DFT results

Compound  Space group  Case  expt.  Theory  Remark  Electronic heat capacity coefficient γ [mJ/(mol K²)]
Sn$_{2}$Ga$_{3}$RhY$_{3}$  No. 189  (10$\bar{1}$0) facet, 6.2 Å slab  -  PBEsol+DMFT  -  14.742
CuTaNbSb3  I212121  -  -  PBEsol+DMFT  -  8.706
Cu$_{8}$TiZrSc$_{2}$  No. 139  -  -  PBEsol+DMFT  -  26.22
TiAl3-type Pd$_{3}$V  -  (100) facet, 3.8 Å slab  -  PBEsol+DMFT  not the ground state  39.364
Cr3SnGe2  P6/mmm  -  -  PBEsol+DMFT  -  21.138
cubic perovskite BaNbO3  Pm-3m  -0.5% biaxial strain in the (111) plane  -  PBEsol+DMFT  -  4.425
MnSc$_{6}$As$_{2}$  No. 189  (10$\bar{1}$0) facet, 12.5 Å slab  -  PBEsol+DMFT  -  18.018
C54 niobium disilicide (NbSi2)  No. 70  -  NbSi2 (P6222): Sommerfeld coefficient = 3.45 mJ/(mol K²) (low-temperature specific heat)  PBEsol+DMFT  -  2.610
Ga$_{2}$NiCo$_{4}$Ru  No. 166  -  -  PBEsol+DMFT  -  120.56
ZrPdSb  Pnma  (001) surface, 4.0 Å film  -  PBEsol+DMFT  -  6.957
Pb$_{3}$NbZr$_{2}$Mg$_{6}$  No. 12  -  -  PBEsol+DMFT  -  16.20
AuAgRh$_{2}$Ba$_{4}$N$_{2}$  No. 139  -  -  PBEsol+DMFT  -  8.25
FeZr$_{2}$Hf$_{4}$As$_{2}$  No. 38  -  -  PBEsol+DMFT  -  22.500
GaIr$_{2}$Mo  No. 123  -  -  PBEsol+DMFT  -  4.308
ZrWNb2N4  P3m1  -  -  PBEsol+DMFT  -  11.896
Sn$_{2}$Rh  No. 140  (001)-plane biaxial strain: -1%  -  PBEsol+DMFT  -  2.952